First-principles data

We ran phonons alone in PBEsol, with the spins held in order, at 300 K on TaMn$_2$B$_4$ in #71 and found that its ρ$_{ph}$(300 K) is 12.29 μΩ cm and its electron MFP for e-ph scattering ℓ$_e$-ph(300 K) is 13.6 nm.